r2SCAN predicts that Fe5Ge (Cmmm) has an unscreened Drude plasma energy of 5.14 eV, a smallest principal value of unscreened ħω_p of 5.05 eV, a lowest plasmon energy of 17.83 eV, a −ε′/ε″ (633 nm) of 0.22, a solar absorptance αs (opaque) of 38 % and a visible light transmittance of a 10 nm film of 26 %.